Computed values

formula; symmetry; case; method; result
C2SbSnZr4; P-6m2; (11-20)-oriented surface, t_film = 8.4 Å; r2SCAN; density of states within about 0.2 eV of the Fermi level 0.421 states/eV per atom
Au2Cu3 intermetallic; I4/mmm; under 12 GPa pressure; r2SCAN; density of states within about 0.2 eV of the Fermi level 0.266 states/eV per atom
strontium silver silicide (SrAgSi3); I4mm; +1.2% (110) biaxial strain; HSE06; "density of states within about 0.2 eV of the Fermi level 0.186 states/eV per atom; energy relative to the unstrained cell 2.149 meV/atom; mean in-plane stress, positive in tension 1.446 GPa"
Hf3S2SeTe3; R3; -1% (0001) biaxial strain; r2SCAN+D3(BJ); "density of states within about 0.2 eV of the Fermi level 0.117 states/eV per atom; energy relative to the unstrained cell 2.141 meV/atom; mean in-plane stress, positive in tension -1.162 GPa"
La4Ir2Rh intermetallic; C2/m; -; r2SCAN+D3(BJ); density of states within about 0.2 eV of the Fermi level 0.579 states/eV per atom
TiAl2 intermetallic; Cmcm; -; TM; density of states within about 0.2 eV of the Fermi level 0.720 states/eV per atom
titanium niobium germanide (Ti2NbGe2); P4/mbm; -; r2SCAN; density of states within about 0.2 eV of the Fermi level 0.459 states/eV per atom
RuZn6 intermetallic; Fm-3m; -; vdW-DF-cx; density of states within about 0.2 eV of the Fermi level 0.387 states/eV per atom